Simulation summary

Sc8FeCu2 (No. 12); r2SCAN; elastic constant (C46) 4.8 GPa
K6MgO4 (No. 186); r2SCAN; elastic constant (C11) 63.3 GPa; elastic constant (C12) 27.1 GPa; elastic constant (C13) 25.2 GPa; elastic constant (C33) 70.1 GPa; elastic constant (C44) 21.9 GPa
ordered Mg0.8Cd0.2Se (No. 156); r2SCAN+rVV10 and r2SCAN; elastic constant (C11) 74.4 GPa; elastic constant (C12) 43.5 GPa; elastic constant (C13) 36.9 GPa; elastic constant (C33) 78.2 GPa; elastic constant (C44) 14.5 GPa; elastic constant (C14) -0.1 GPa
Pd2Zn3Al2 (No. 12); r2SCAN; elastic constant (C46) -3.6 GPa
3R-MoSeS (No. 160); r2SCAN+rVV10; elastic constant (C11) 209 GPa; elastic constant (C12) 53.2 GPa; elastic constant (C13) 13.8 GPa; elastic constant (C33) 46.2 GPa; elastic constant (C44) 17.0 GPa; elastic constant (C14) 4.1 GPa
V3Zn3C (Fd-3m); r2SCAN; elastic constant (C11) 320 GPa; elastic constant (C12) 105 GPa; elastic constant (C44) 114 GPa
LuFeH5 (No. 63); r2SCAN; elastic constant (C11) 219 GPa; elastic constant (C12) 47.4 GPa; elastic constant (C13) 48.3 GPa; elastic constant (C22) 165 GPa; elastic constant (C23) 31.2 GPa; elastic constant (C33) 224 GPa
SrSbO2Te (No. 63); r2SCAN; elastic constant (C11) 97.5 GPa; elastic constant (C12) 27.5 GPa; elastic constant (C13) 15.8 GPa; elastic constant (C22) 52.9 GPa; elastic constant (C23) 25.4 GPa; elastic constant (C33) 130 GPa
ScGa7N8 (Cm); r2SCAN; elastic constant (C44) 95.1 GPa; elastic constant (C55) 85.1 GPa; elastic constant (C66) 86.1 GPa; elastic constant (C15) -1.3 GPa; elastic constant (C25) 2.7 GPa; elastic constant (C35) -0.7 GPa
Hf2Ni2Rh4B (No. 139); r2SCAN; elastic constant (C11) 379 GPa; elastic constant (C12) 137 GPa; elastic constant (C13) 177 GPa; elastic constant (C33) 335 GPa; elastic constant (C44) 99.0 GPa; elastic constant (C66) 79.8 GPa
Cs3B6H12S4Br (No. 186); r2SCAN; elastic constant (C11) 22.9 GPa; elastic constant (C12) 6.5 GPa; elastic constant (C13) 8.6 GPa; elastic constant (C33) 26.2 GPa; elastic constant (C44) 8.9 GPa
Ba2SiTe5 (Cm); r2SCAN+rVV10; elastic constant (C11) 36.9 GPa; elastic constant (C12) 18.8 GPa; elastic constant (C13) 15.1 GPa; elastic constant (C22) 53.4 GPa; elastic constant (C23) 11.1 GPa; elastic constant (C33) 36.5 GPa